Computed values

In2NiSr2 (space group C2/m); DFT (r2SCAN); imaginary dielectric function ε2 (interband only) at 0.5 eV 67; imaginary dielectric function ε2 (interband only) at 0.75 eV 40; imaginary dielectric function ε2 (interband only) at 1 eV 24; imaginary dielectric function ε2 (interband only) at 1.25 eV 18; imaginary dielectric function ε2 (interband only) at 1.5 eV 19; imaginary dielectric function ε2 (interband only) at 2 eV 12
La3Ni2Cu2Si4 (space group Immm); DFT (r2SCAN); imaginary dielectric function ε2 (interband only) at 0.5 eV 56; imaginary dielectric function ε2 (interband only) at 0.75 eV 35; imaginary dielectric function ε2 (interband only) at 1 eV 29; imaginary dielectric function ε2 (interband only) at 1.25 eV 20; imaginary dielectric function ε2 (interband only) at 1.5 eV 15; imaginary dielectric function ε2 (interband only) at 2 eV 12
Nb5Ta2Ti (space group I4/mmm); DFT (r2SCAN); imaginary dielectric function ε2 (interband only) at 3 eV 18; imaginary dielectric function ε2 (interband only) at 5 eV 19
LaSiF (space group Cmcm); DFT (r2SCAN); imaginary dielectric function ε2 (interband only) at 0.5 eV 2.6; imaginary dielectric function ε2 (interband only) at 0.75 eV 1.2; imaginary dielectric function ε2 (interband only) at 1 eV 4.8; imaginary dielectric function ε2 (interband only) at 1.25 eV 13; imaginary dielectric function ε2 (interband only) at 1.5 eV 15; imaginary dielectric function ε2 (interband only) at 2 eV 14
Al2Ag4MgCa (space group R-3m); DFT (r2SCAN); imaginary dielectric function ε2 (interband only) at 3 eV 10; imaginary dielectric function ε2 (interband only) at 5 eV 3.5
GaRh5Nb2 (space group Pbam); DFT (r2SCAN); imaginary dielectric function ε2 (interband only) at 0.5 eV 47; imaginary dielectric function ε2 (interband only) at 0.75 eV 42; imaginary dielectric function ε2 (interband only) at 1 eV 37; imaginary dielectric function ε2 (interband only) at 1.25 eV 33; imaginary dielectric function ε2 (interband only) at 1.5 eV 33; imaginary dielectric function ε2 (interband only) at 2 eV 39
Ga8Ni4Sc (space group I4/mmm); DFT (r2SCAN); imaginary dielectric function ε2 (interband only) at 0.5 eV 57; imaginary dielectric function ε2 (interband only) at 0.75 eV 41; imaginary dielectric function ε2 (interband only) at 1 eV 40; imaginary dielectric function ε2 (interband only) at 1.25 eV 32; imaginary dielectric function ε2 (interband only) at 1.5 eV 26; imaginary dielectric function ε2 (interband only) at 2 eV 18
Al4CuNi3Y2 (space group P-4m2); DFT (r2SCAN); imaginary dielectric function ε2 (interband only) at 3 eV 7.7; imaginary dielectric function ε2 (interband only) at 5 eV 7.4
Sn4La3 (space group Cmcm); DFT (r2SCAN); imaginary dielectric function ε2 (interband only) at 3 eV 14; imaginary dielectric function ε2 (interband only) at 5 eV 9.2
CuPd6W (space group P4/mmm); DFT (r2SCAN); imaginary dielectric function ε2 (interband only) at 0.5 eV 41; imaginary dielectric function ε2 (interband only) at 0.75 eV 50; imaginary dielectric function ε2 (interband only) at 1 eV 58; imaginary dielectric function ε2 (interband only) at 1.25 eV 53; imaginary dielectric function ε2 (interband only) at 1.5 eV 49; imaginary dielectric function ε2 (interband only) at 2 eV 41
Ti4Nb3Mo4 (space group C2/m); DFT (r2SCAN); imaginary dielectric function ε2 (interband only) at 3 eV 20; imaginary dielectric function ε2 (interband only) at 5 eV 14
ZnPd9Sb2 (space group P4/mmm); DFT (r2SCAN); imaginary dielectric function ε2 (interband only) at 3 eV 13; imaginary dielectric function ε2 (interband only) at 5 eV 6.0
Pt9Ti2Ge (space group P4/mmm); DFT (r2SCAN); imaginary dielectric function ε2 (interband only) at 3 eV 29; imaginary dielectric function ε2 (interband only) at 5 eV 8.0
ZnPt2Fe (space group I4/mmm); DFT (r2SCAN); imaginary dielectric function ε2 (interband only) at 0.5 eV 25; imaginary dielectric function ε2 (interband only) at 0.75 eV 23; imaginary dielectric function ε2 (interband only) at 1 eV 24; imaginary dielectric function ε2 (interband only) at 1.25 eV 22; imaginary dielectric function ε2 (interband only) at 1.5 eV 21; imaginary dielectric function ε2 (interband only) at 2 eV 25
Sn2InY5 (space group I4/mcm); DFT (r2SCAN); imaginary dielectric function ε2 (interband only) at 3 eV 8.6; imaginary dielectric function ε2 (interband only) at 5 eV 8.4
RhTi2Si2 (space group C2/m); DFT (r2SCAN); imaginary dielectric function ε2 (interband only) at 3 eV 14; imaginary dielectric function ε2 (interband only) at 5 eV 9.8
SnGa6In (space group Amm2); DFT (r2SCAN); imaginary dielectric function ε2 (interband only) at 0.5 eV 177; imaginary dielectric function ε2 (interband only) at 0.75 eV 120; imaginary dielectric function ε2 (interband only) at 1 eV 65; imaginary dielectric function ε2 (interband only) at 1.25 eV 48; imaginary dielectric function ε2 (interband only) at 1.5 eV 36; imaginary dielectric function ε2 (interband only) at 2 eV 25
Au6PtPdBa2 (space group C2/m); DFT (r2SCAN); imaginary dielectric function ε2 (interband only) at 3 eV 9.2; imaginary dielectric function ε2 (interband only) at 5 eV 4.5
In3PtPd2La3 (space group P-62m); DFT (r2SCAN); imaginary dielectric function ε2 (interband only) at 3 eV 12; imaginary dielectric function ε2 (interband only) at 5 eV 7.7
Sn2Mg2LaCa (space group P-3m1); DFT (r2SCAN); imaginary dielectric function ε2 (interband only) at 3 eV 15; imaginary dielectric function ε2 (interband only) at 5 eV 6.4
La2IrPd3Sn4 (space group P-4m2); DFT (r2SCAN); imaginary dielectric function ε2 (interband only) at 0.5 eV 78; imaginary dielectric function ε2 (interband only) at 0.75 eV 39; imaginary dielectric function ε2 (interband only) at 1 eV 24; imaginary dielectric function ε2 (interband only) at 1.25 eV 18; imaginary dielectric function ε2 (interband only) at 1.5 eV 19; imaginary dielectric function ε2 (interband only) at 2 eV 13
AlB2-type YbB2; DFT (r2SCAN); imaginary dielectric function ε2 (interband only) at 0.5 eV 49; imaginary dielectric function ε2 (interband only) at 0.75 eV 35; imaginary dielectric function ε2 (interband only) at 1 eV 27; imaginary dielectric function ε2 (interband only) at 1.25 eV 19; imaginary dielectric function ε2 (interband only) at 1.5 eV 15; imaginary dielectric function ε2 (interband only) at 2 eV 8.0
NbZrSc2O (space group P4/mmm); DFT (r2SCAN); imaginary dielectric function ε2 (interband only) at 3 eV 15; imaginary dielectric function ε2 (interband only) at 5 eV 7.5
OsLaSi3 (space group I4mm); DFT (r2SCAN); imaginary dielectric function ε2 (interband only) at 3 eV 14; imaginary dielectric function ε2 (interband only) at 5 eV 11
SrBa2SbO6 (space group Fm-3m); DFT (r2SCAN); imaginary dielectric function ε2 (interband only) at 0.5 eV 5.4; imaginary dielectric function ε2 (interband only) at 0.75 eV 2.8; imaginary dielectric function ε2 (interband only) at 1 eV 1.4; imaginary dielectric function ε2 (interband only) at 1.25 eV 0.49; imaginary dielectric function ε2 (interband only) at 1.5 eV 0.04; imaginary dielectric function ε2 (interband only) at 2 eV 0.24
Cu5Rh4 (space group I4/mmm); DFT (r2SCAN); imaginary dielectric function ε2 (interband only) at 3 eV 13; imaginary dielectric function ε2 (interband only) at 5 eV 5.1
Ru2TaHf (space group Fm-3m); DFT (r2SCAN); imaginary dielectric function ε2 (interband only) at 3 eV 23; imaginary dielectric function ε2 (interband only) at 5 eV 13
Al2Ga8Zn (space group C2/m); DFT (r2SCAN); imaginary dielectric function ε2 (interband only) at 0.5 eV 241; imaginary dielectric function ε2 (interband only) at 0.75 eV 163; imaginary dielectric function ε2 (interband only) at 1 eV 113; imaginary dielectric function ε2 (interband only) at 1.25 eV 73; imaginary dielectric function ε2 (interband only) at 1.5 eV 49; imaginary dielectric function ε2 (interband only) at 2 eV 25
Sr3Pd7Al2 (space group R-3m); DFT (r2SCAN); imaginary dielectric function ε2 (interband only) at 3 eV 9.0; imaginary dielectric function ε2 (interband only) at 5 eV 4.7
Sr2Rh4Ge3Sb (space group P-4m2); DFT (r2SCAN); imaginary dielectric function ε2 (interband only) at 0.5 eV 66; imaginary dielectric function ε2 (interband only) at 0.75 eV 47; imaginary dielectric function ε2 (interband only) at 1 eV 31; imaginary dielectric function ε2 (interband only) at 1.25 eV 30; imaginary dielectric function ε2 (interband only) at 1.5 eV 30; imaginary dielectric function ε2 (interband only) at 2 eV 11
Ga2RhSr (space group Cmcm); DFT (r2SCAN); imaginary dielectric function ε2 (interband only) at 3 eV 6.9; imaginary dielectric function ε2 (interband only) at 5 eV 4.9
AlCo2Sc3 (space group P4/mmm); DFT (r2SCAN); imaginary dielectric function ε2 (interband only) at 0.5 eV 58; imaginary dielectric function ε2 (interband only) at 0.75 eV 27; imaginary dielectric function ε2 (interband only) at 1 eV 25; imaginary dielectric function ε2 (interband only) at 1.25 eV 19; imaginary dielectric function ε2 (interband only) at 1.5 eV 17; imaginary dielectric function ε2 (interband only) at 2 eV 16